crystal & space group & theory & remark & result \\
\hline
Cr2Hf2N5V & R3m & DFT-PBEsol & doubtful: the cells may differ in a second way, such as a distortion that only some of them made, so their differences needn't come from the stated change; another spin order may be lower & magnetic moment per formula unit 1.29 μB \\
OsRh2Ir2Pt & P4mm & DFT-r2SCAN & - & total magnetic moment 0.00 μB/formula unit \\